{"formula": "rhombohedral MoInO2", "sg": "R-3m", "xc": "HSE06", "remark": "doubtful: it includes the strain energy of another functional's geometry", "heat of formation [eV per atom]": -1.21}
{"formula": "InGa2Al2As5", "sg": "Imm2", "xc": "PET-MAD-S 1.6 (machine-learned potential)", "heat of formation [eV per atom]": -0.49}
{"formula": "NbI3Br", "sg": "C2/m", "xc": "rVV10", "heat of formation [eV per atom]": -0.95}
{"formula": "TlCu2ZrF8", "sg": "C2/m", "xc": "r2SCAN", "heat of formation [eV per atom]": -2.61}
{"formula": "orthorhombic CdBe4S2Se3", "sg": "Imm2", "xc": "r2SCAN", "heat of formation [eV per atom]": -0.94}
{"formula": "cubic Ba2ZrMnO6", "sg": "Fm-3m", "xc": "PBEsol", "remark": "not the ground state", "heat of formation [eV per atom]": -2.87}
{"formula": "hexagonal C40 TiSi2", "xc": "r2SCAN", "heat of formation [eV per atom]": -0.51, "measured": "TiSi2 (orthorhombic, Fddd): formation enthalpy -42.9 kcal/mol"}
{"formula": "rhombohedral Ba2CaB6O12", "sg": "R-3c", "xc": "r2SCAN", "heat of formation [eV per atom]": -2.91}
{"formula": "tetragonal Na4SnSe4", "sg": "P-42_1c", "xc": "r2SCAN+rVV10", "heat of formation [eV per atom]": -1.08}
{"formula": "tetragonal Ac2Se3", "sg": "I-42d", "xc": "HSE06", "heat of formation [eV per atom]": -2.30}
{"formula": "rhombohedral NaLuSe2", "sg": "R-3m", "xc": "r2SCAN+rVV10", "heat of formation [eV per atom]": -1.93}
{"formula": "cubic Ba4Ag3Ge20", "sg": "Pm-3n", "xc": "MS2", "heat of formation [eV per atom]": -0.28}
{"formula": "trigonal Pb5Ge3O11", "sg": "P3", "xc": "HSE06+D3", "heat of formation [eV per atom]": -1.44}
{"formula": "monoclinic C2P4O4S4F4", "sg": "P2/c", "xc": "r2SCAN+rVV10", "heat of formation [eV per atom]": -1.15}
{"formula": "C2H2AgClN2S2", "sg": "P212121", "xc": "r2SCAN+rVV10", "heat of formation [eV per atom]": -0.06}
{"formula": "hexagonal RbKNaP", "sg": "P6_3mc", "xc": "PBEsol", "heat of formation [eV per atom]": -0.25}
{"formula": "hexagonal ReWTe4", "sg": "P-6m2", "case": "(1+1) SL", "xc": "rev-vdW-DF2", "heat of formation [eV per atom]": 0.09}
{"formula": "monoclinic SrCuInSe3", "sg": "P2_1/m", "xc": "r2SCAN+rVV10", "heat of formation [eV per atom]": -1.11}
{"formula": "orthorhombic La2Ag3Si", "sg": "Pmm2", "xc": "HSE06", "heat of formation [eV per atom]": -0.41}
{"formula": "orthorhombic CaPtPb2O6", "sg": "Cmmm", "xc": "PBEsol", "heat of formation [eV per atom]": -1.32}
{"formula": "tetragonal LaZrSi", "sg": "P4/nmm", "xc": "rev-vdW-DF2", "remark": "doubtful: it includes the strain energy of another functional's geometry", "heat of formation [eV per atom]": -0.59}
{"formula": "monoclinic SrAuO2", "sg": "C2/m", "xc": "PBE0", "heat of formation [eV per atom]": -1.51}
{"formula": "Ni5Au2Sb", "sg": "I4/mmm", "xc": "PBEsol", "heat of formation [eV per atom]": -0.06}
{"formula": "Cu2ScTe3", "sg": "C2/m", "xc": "r2SCAN", "heat of formation [eV per atom]": -0.64}
{"formula": "Cd2SnGeP4", "sg": "I-4", "xc": "OFR2", "heat of formation [eV per atom]": -0.13}
{"formula": "Pd3Au2Sn3", "sg": "R-3m", "xc": "HSE06", "heat of formation [eV per atom]": -0.28}
{"formula": "rhombohedral LaYO3", "sg": "R-3", "xc": "PBEsol", "heat of formation [eV per atom]": -3.50}
{"formula": "monoclinic VO(AsO4)", "sg": "P2_1/c", "xc": "r2SCAN", "heat of formation [eV per atom]": -1.86}
{"formula": "TiMo11", "sg": "Cmmm", "xc": "r2SCAN", "heat of formation [eV per atom]": -0.06}
{"formula": "monoclinic Sm3OSF5", "sg": "Pm", "xc": "r2SCAN", "heat of formation [eV per atom]": -4.07}
{"formula": "cubic LiH", "sg": "Fm-3m", "xc": "r2SCAN+D4", "heat of formation [eV per atom]": -0.50, "measured": "formation enthalpy -90.5 kJ/mol (rock-salt, 298 K)"}
{"formula": "tetragonal CsAg2Ca2F7", "sg": "I4/mmm", "xc": "r2SCAN", "heat of formation [eV per atom]": -2.93}